Calculated properties

r2SCAN meta-GGA predicts that Mg3SeO6 [R-3, #148] has a net spin moment of 0.0 μB/atom. r2SCAN with independent particles and HSE06's gap predicts that Hg8Sb3O4F15 [P1, #1] has an IPA optical dielectric constant of 3.29, a difference in optical absorption threshold between polarizations of 0.27 eV, a theoretical maximum solar cell efficiency for a film 500 nm thick of 1.9 % and a linear absorption coefficient at a wavelength of 589 nm of 0.00 per μm. PBEsol+DMFT at 600 K gives MgMnCl4 [P2/m, #10] (double counting: following, kelvin: 600) a magnetic-ion character at the poorer band edge in DMFT, set to 0 if gapless or if a wide band determines the gap of 53 % and a DMFT average long-lived local moment per Mn atom of 4.9 μ_B. DFT (PBEsol) gives antifluorite lithium selenide [Fm-3m, #225] a me* of 0.37 m_e. r2SCAN+rVV10 gives KPbCoO4 [P2/c, #13] (remark: with a line 89% as strong at 379 cm⁻¹) a Raman shift of the most intense peak of 502 cm⁻¹. r2SCAN meta-GGA gives LuIrSi [Pnma] a mass density of 12.87 g/cm^3, a formation energy with respect to competing phases of -86 meV/atom, a crystal binding energy relative to isolated atoms of 6.56 eV atom⁻¹ and a N(EF) of 0.28 per eV per atom. DFT (PBEsol) gives TiWMoNi [F-43m, #216] an elastic stiffness c44 of 99.85 GPa, a ħω_p (directional average) of 4.738 eV, a ρ0λ averaged over transport directions of 6.827 10⁻¹⁶ Ω m², a VRH Poisson's ratio of 0.353, a longitudinal sound velocity vl (polycrystalline) of 5.442 km/s and an aggregate shear-wave velocity VS of 2.594 km/s. DFT (PBE) gives KScO2 [R-3m] (+1.6% biaxial strain in the (0001) plane) a calculated Eg of 3.6 eV. DFT (PBE) gives MnFe [P4/mmm, #123] a mass density of 8.33 g/cm^3, a formation energy with respect to competing phases of 14 meV/atom, a crystal binding energy relative to isolated atoms of 4.40 eV atom⁻¹ and a N(EF) of 0.89 per eV per atom. vdW-DF-cx predicts that cadmium tetraiodomercurate [P-4m2, #115] has a net spin moment of 0.0 μB/atom. r2SCAN meta-GGA gives SrCaNF [R3m] a calculated Eg of 2.2 eV. DFT (PBEsol) gives CaCuO2 [P4/mmm, #123] a cell volume per atom of 11 A^3/atom.